First-principles data

Crystal, Symmetry, Case, Method, Remark, Result
Sc₂FeCu (110) surface, "Fm-3m, no. 225", -, r2SCAN meta-GGA, -, work function 3.7 eV
Ca₄Mg₃H₁₄ (11-23) surface, "P-62m, no. 189", -, r2SCAN meta-GGA, -, surface energy 0.7 J/m²
ZnHOF, "R3m, no. 160", starting from the monoclinic Cm structure, AFQMC, -, cohesive energy 3.683 eV/atom
La₃AgAl₂, "P4/mmm, no. 123", -, r2SCAN meta-GGA, "metallic, and in good metals electrons carry most of the heat", bulk over shear modulus 1.98; longitudinal sound speed 3.83 km/s; transverse sound speed 2.10 km/s; mean sound speed 2.34 km/s; Debye temperature 231 K; minimum lattice thermal conductivity 0.49 W/(m K)
MgSnN2, I-42d, interstitial N, r2SCAN with HSE06 band edges, -, zero phonon line (electron capture at charge +2) 1.59 eV; relaxation energy (electron capture at charge +2) 0.78 eV; mean phonon energy (electron capture at charge +2) 136 meV
HgNpSnI₆, "P312, no. 149", -, r2SCAN+rVV10, -, electron mass (in the ab plane) 9.5 m_e; electron mass (along c) 22 m_e
SrHfGeO₅, "C2/c, no. 15", -, r2SCAN meta-GGA, -, nearest neighbours (Ge–O) 1.76 Å; nearest neighbours (Hf–O) 2.00 Å; nearest neighbours (Sr–O) 2.39 Å
SrMnInCl₅, "C2/c, no. 15", -, r2SCAN+SOC, -, magnetic anisotropy constant 0.015 MJ/m³; magnetic anisotropy energy 0.023 meV per magnetic atom
Lu₆Co₃₀P₁₉, "P-6, no. 174", -, r2SCAN meta-GGA, -, mean Bader charge (Lu) 1.69 e; mean Bader charge (Co) 0.09 e; mean Bader charge (P) -0.68 e
SrAl2Sb2O7, R32, at 600 K, r2SCAN meta-GGA, -, cubic forces at classical thermal displacements percent of harmonic 23; four phonon percent of heat carrying phonons scattering 18; tunnelling percent of conductivity 16
Ti2Rh3Pt3, Pmmm, -, r2SCAN meta-GGA, -, states at Fermi level with spin-orbit coupling 0.56 per eV per atom; cohesive energy with spin-orbit coupling 5.92 eV/atom
TiFeCoSi, "P4₂22, no. 93", -, SevenNet-0 (machine-learned potential), -, bulk modulus 199 GPa
Ge₁₃C, "I-4m2, no. 119", -2% isotropic strain within the (001) plane, r2SCAN meta-GGA, -, lowest optical phonon at the zone centre (negative if imaginary) 51.87 cm⁻¹
GaBi, "Fm-3m, no. 225", -, r2SCAN+rVV10, -, calculated band gap with spin-orbit coupling 0.00 eV
BaNi₄O₈, "R-3m, no. 166", -, r2SCAN+U, -, mean on site force constant (Ba) 81 N/m; mean on site force constant (Ni) 488 N/m; mean on site force constant (O) 239 N/m
Sr2Ga2S5, Pbca, -, r2SCAN meta-GGA, -, elastic constant (C44) 21.5 GPa; elastic constant (C55) 36.3 GPa; elastic constant (C66) 22.4 GPa
Zr5Fe4Pd, P4/mmm, -, r2SCAN meta-GGA, -, mean Bader charge (Zr) 1.27 e; mean Bader charge (Fe) -1.23 e; mean Bader charge (Pd) -1.41 e
BaAu₂GeSe₂S₂, "C2, no. 5", 300 K, r2SCAN+rVV10, -, median speed (heat carriers along the worst direction) 0.82 km/s; median lifetime (heat carriers along the worst direction) 14 ps
Ta₂PtSe₄S₂, "C2/m, no. 12", -, r2SCAN+rVV10, -, mean interband ε2 from 800 to 2500 nm 4.2
PdAuZn2, P4/mmm, -, r2SCAN meta-GGA, -, "electrons per atom (filled shells, Pd 4d) 9.6; band centre from the Fermi level (filled shells, Pd 4d) -3.25 eV; electrons per atom (filled shells, Au 5d) 9.8; band centre from the Fermi level (filled shells, Au 5d) -5.30 eV; electrons per atom (filled shells, Zn 3d) 10; band centre from the Fermi level (filled shells, Zn 3d) -7.76 eV"
Ra2YPuO6, Fm-3m, -, r2SCAN meta-GGA, -, energy above hull 0.0 meV/atom; cohesive energy 6.04 eV/atom; density 8.67 g/cm³; formation energy with spin-orbit coupling -3.352 eV/atom
Sr₂Pd₂In, "C2/c, no. 15", -, r2SCAN meta-GGA, without LO-TO splitting, top optical phonon 163 cm⁻¹
LaNiBi, F-43m, "(111) surface, ending in Bi over Ni, from the bulk band edges", r2SCAN meta-GGA, -, surface electron affinity 4.5 eV
LaY₅Ag₆, "Cmmm, no. 65", -, r2SCAN meta-GGA, -, unscreened plasma energy of free electrons 4.22 eV; least unscreened plasma energy over polarisations 4.16 eV; lowest plasmon 11.31 eV; plasmonic quality −ε1/ε2 at 633 nm 0.55; sunlight absorbed by an opaque piece 39 %; daylight through a 10 nm film 51 %